Crystal & Space group & Case & Method & Result \\
\hline
Tl4Ge2Te5 & P-1 & - & DFT-HSE06 & theoretical smallest direct gap 0.22 eV \\
Sr$_2$ZnO$_2$I$_2$ & C2/m & - & HSE06, on the structure from r2SCAN+rVV10 & optical dielectric constant ε$_∞$ calculated with HSE06 3.94 \\
Lu$_4$B$_2$O$_9$ & P2$_1$/c & - & DFT-HSE06 & volume 12.1 Å3/atom \\
Sr$_3$SeTe$_2$ & P-6m2 & - & PET-OMat-S (machine-learned potential) & formation energy per atom -1.78 eV per atom \\
K$_2$TiSe$_2$S & C2/c & - & r2SCAN+rVV10 & net magnetic moment μ 0.00 Bohr magnetons per atom \\
BaCuGe & P6$_3$/mmc & - & DFT-r2SCAN & smallest eigenvalue of the plasma frequency tensor 1.97 eV; fraction of incident solar radiation absorbed by a flat surface 45 %; Q$_{LSP}$ (−ε′/ε″) at 555 nm 0.43; reflectivity at 555 nm 59 %; 555 nm reflectivity contrast between light polarizations 30 points \\
RbCaBi & P4/nmm & - & DFT-HSE06 & theoretical band gap 1.41 eV \\
CuAlTe2 & I-42d & - & DFT-HSE06 & formation energy per atom -0.51 eV per atom \\
ScNi$_4$In & F-43m & - & DFT-r2SCAN & net magnetic moment μ 0.00 Bohr magnetons per atom \\
PtS & P42/mmc & at 12 GPa & DFT-PBEsol & bulk modulus 199 GPa \\
SrMgTiO4 & I-4 & - & r2SCANh & formation energy per atom -3.14 eV per atom \\
MgOs$_2$Si & Fm-3m & - & DFT-PBE & ρ 13.15 g/cm3; decomposition energy (negative if stable) 228 meV atom⁻¹; cohesive energy 5.70 eV per atom; total DOS at the Fermi energy 0.67 per eV per atom \\
aluminum monoselenide & C2/m & freestanding sheet, N = 4 layers & SevenNet-l3i5+D3(BJ) (machine-learned potential) & energy of cleavage 0.31 J/m2 \\
Sr$_2$Mn$_2$O$_5$ & Fmm2 & - & r2SCAN+U & ρ 5.20 g/cm3; decomposition energy (negative if stable) 117 meV atom⁻¹ \\
Al$_2$IBr & Cm & - & r2SCAN+rVV10 & formation energy per atom -0.42 eV per atom \\
K2AuAlAs2 & Ibam & - & DFT-r2SCAN & ρ 5.04 g/cm3; decomposition energy (negative if stable) 107 meV atom⁻¹; cohesive energy 2.95 eV per atom \\
Si$_2$CGe(1 0 0) surface & P-4m2 & 12.2 Å thick film & SCAN & work function 4.43 eV \\
cubic indium germanate & - & magnesium on the indium site (Mg$_{In}$), 1 out of 8 & DFT-PBE & lattice parameter a 9.855 Å; average distance from the dopant site to its 2 nearest neighbors 2.077 Å; volume change per atom -0.508 % \\
Li$_2$Pb$_2$Te$_3$ & Pnma & - & r2SCAN+rVV10 & volume 30.4 Å3/atom \\
Ga$_2$SeS & - & freestanding sheet, 180°-twisted bilayer, S-on-Se stacking & rSCAN & theoretical minimum vertical band gap 2.360 eV \\
Hg$_2$Mo$_3$Te$_3$ & Cmcm & - & r2SCAN+rVV10 & formation energy per atom -0.18 eV per atom \\
demicheleite-(Cl) (bismuth sulfochloride) & - & - & r2SCAN+rVV10 & theoretical Kane energy E$_P$ of the lowest direct interband transition 0.00 eV; theoretical energy of the absorption threshold above the fundamental gap 0.41 eV \\
Hg$_2$MnTeO$_6$ & R-3 & - & r2SCAN+U & ρ 9.05 g/cm3; total DOS at the Fermi energy 0.01 per eV per atom \\
TiAsCl & P3m1 & freestanding sheet, N = 3 layers & PBE+D3(BJ) & energy of cleavage 0.45 J/m2 \\